First-principles data

[HSE06] SrIn₂CrF₈ (space group P1̄): max. abs. magnetic moment per Cr atom (within atomic spheres) = 3.05 μB